Simulation summary

crystal & space group & functional & calculated excess of the least direct gap over the band gap, by the optimally tuned hybrid [eV] \\
\hline
silver aluminate & P6_3/mmc & an optimally tuned hybrid (PBE-based, with a spin-orbit correction) & 1.20 \\